TiNb3O6 (titanium niobium oxide) [R-3] by r2SCAN (remark: no self-trapped carrier was found) => stabilization energy due to electron self-trapping 0.00 eV, electron self-trapping energy at a metal or metalloid site 0.00 eV